Within PET-OMAD-S (machine-learned potential), rhombohedral CsLuS2 in R-3m is found to have an isotropic shear modulus μ (Hill approximation) of 20.59 GPa, a Young's modulus (Voigt–Reuss–Hill average) of 52.94 GPa, an elastic stiffness coefficient c11 of 62.97 GPa, an elastic stiffness coefficient c12 of 23.98 GPa, an elastic stiffness coefficient c13 of 26.54 GPa and an elastic stiffness coefficient c33 of 98.21 GPa.
Within r²SCAN with independent particles and HSE06's gap, at 589 nm, monoclinic CaSn(AsO4)2 in C2/m is found to have a birefringence at 589 nm (if below the direct band gap) of 0.059 and a refractive index at 589 nm (for photon energies below the direct gap) of 1.78.
Rb4(N3)3I in P4/mbm was studied in r²SCAN+rVV10, where its frequency of the highest optical mode at q = 0 neglecting LO–TO splitting equals 2111 cm^-1, its Raman efficiency of the most intense line between 120 and 400 cm⁻¹ equals 223.4 10⁻⁹ per cm and steradian, its combined scattering efficiency of all Raman peaks from 120 to 400 cm⁻¹ (longitudinal optical phonons omitted) equals 594.5 10⁻⁹ per cm and steradian and its integrated intensity of the strongest Raman peak between 120 and 400 cm⁻¹ relative to the whole spectrum equals 30 %.
orthorhombic YNiO3 perovskite was studied in r²SCAN+rVV10, where its net magnetic moment μ equals 0.20 μB/atom.
Within r²SCAN, hexagonal InTi4N3 in P63/mmc is found to have a mean atomic volume of 11.8 Å³ per atom.
AgGa in P-6m2 was studied in PBE+D3(BJ), where its softest optical mode frequency at q = 0 (negative if unstable) equals 83.11 cm^-1.
Within r²SCAN+rVV10, monoclinic Tl2Cd3PoTe3 in P21/m is found to have a modulus of rigidity of 10 GPa and a modulus of elasticity of 27 GPa.
B1 HfC (pressurized to 8 GPa) was studied in GGA-PBE (remark: without LO-TO splitting), where its top zone-centre optical mode equals 456 cm^-1.
Within GGA-PBEsol, hexagonal TiNbN2 in P-6m2 is found to have a ΔE_f of -1.46 eV per atom.
Within GW (G0W0 from PBEsol), tetragonal YGaN2 in P-4m2 is found to have a calculated minimum vertical band gap of 2.640 eV.
Within r²SCAN, tetragonal CdZnMnO4 in P4122 is found to have a max. atomic spin moment m_s of 2.950 μB.
Within r²SCAN, hexagonal AcB6 in P6/mmm is found to have a ΔE_f of -0.10 eV per atom.